{"formula": "monoclinic CaGe(PO4)2", "sg": "C2/m", "xc": "DFT (r2SCAN)", "calculated smallest direct gap [eV]": 5.14}
{"formula": "orthorhombic ZrOsSi", "sg": "Pnma", "xc": "DFT (r2SCAN)", "resistivity–mean free path product along the worst axis [×10⁻¹⁶ Ω m²]": 155}